Calculated properties

According to HSE06, Mo5Ni [C2/m] (remark: doubtful: it includes the strain energy of another functional's geometry) has a formation energy of 0.35 eV/atom.

At the r2SCAN level, a (100)-oriented MgHfRhIr surface [F-43m] (a half-occupied layer of MgHf termination above RhIr) shows a surface energy of 2.68 J/m2.